Within r²SCAN, κ-gallium sesquioxide (Ga2O3) is found to have a vibrational entropy S_vib at T = 50 K of 4.0 J/(mol K), a vibrational entropy S_vib at T = 100 K of 18.5 J/(mol K), a vibrational entropy S_vib at T = 200 K of 54.5 J/(mol K), a vibrational entropy S_vib at T = 298 K of 87.0 J/(mol K), a vibrational entropy S_vib at T = 600 K of 160.5 J/(mol K) and a vibrational entropy S_vib at T = 1000 K of 220.5 J/(mol K). As measured, Ga2O3 (β, monoclinic, C2/m) has a standard entropy of 85 J/(mol K).
Within r²SCAN, GePd₂Sr [No. 62] is found to have an E_hull of 6 meV/atom, an energy of cohesion of 4.20 eV atom⁻¹, a N(E_F) of 0.39 per eV per atom, a band-structure Sommerfeld coefficient γ_band of 3.72 mJ/(mol K²) and a ρ_calc of 7.75 g/cm³.
Within r²SCAN, Mg₂₃Y₆Zn [No. 225] is found to have an E_hull of 6 meV/atom, an energy of cohesion of 2.28 eV atom⁻¹, a N(E_F) of 0.62 per eV per atom, a band-structure Sommerfeld coefficient γ_band of 43.8 mJ/(mol K²) and a ρ_calc of 2.62 g/cm³.
CoHfSi₃ [No. 65] was studied in PBEsol+DMFT at 600 K with a fixed double counting, where its magnetic-ion contribution to the states at the poorer edge of the DMFT gap (0 if there is no gap or a wide band sets it) equals 0.00 % and its electronic heat capacity coefficient by DMFT equals 3.70 mJ/(mol K²).